WRuB [Cmcm] was studied in DFT-r2SCAN, where its largest atomic moment equals 0.56 μB, its magnetisation equals 0.00 T, its size of the spin polarisation at Fermi level equals 0.0 % and its lead of parallel spins over the best other order equals -4 meV per magnetic atom.
Within DFT-PBEsol, a neutral Se vacancy (site 1 of 2) in Pb5Se4Te [C2/m] (30-atom cell, from the pure elements) is found to have a defect formation energy of 2.18 eV.
A neutral Pt vacancy (next to 4 Ge and 4 Ti) in Ti2Pt2SiGe [P-4m2] (24-atom cell) was studied in DFT (LDA), where its mean outward shift of the defect site's first shell of neighbours equals -0.159 Å and its largest shift of a host atom equals 0.255 Å.
Within DFT-PBE, Lu₂Hf₅O₁₃ [P1] is found to have an energy of formation of -3.47 eV per atom.
La₂CBr₂ [P3̄m1] was studied in r²SCAN+rVV10, where its energy of formation equals -1.39 eV per atom.
Within SCAN, ScAuGe [P63mc] (remark: doubtful: it includes the strain energy of another functional's geometry) is found to have an energy of formation of -0.98 eV per atom.
MnCr₃N₄ [P6̄m2] was studied in DFT-PBE, where its largest atomic moment equals 1.04 μB, its magnetisation equals 0.00 T, its size of the spin polarisation at Fermi level equals 0.0 % and its lead of parallel spins over the best other order equals -8 meV per magnetic atom.
Within HSEsol, AlSb [F4̄3m] is found to have a computed band gap of 1.78 eV. Experimentally, it has a band gap of 1.63 eV (300 K, bulk).